Calculated properties

Al5Ni (space group P4/mmm) by PET-OMat-S (machine-learned potential) → volume of the unit cell (6 atoms) 89.54 Å³